DFT results

r2SCAN+U predicts that iron(III) fluoride [P6/mmm, hexagonal] has a net magnetization μ₀M with unconstrained spin directions of 0.00 T and an E_FM − E_min (minimum over collinear and non-collinear orders) of 132 meV per magnetic atom.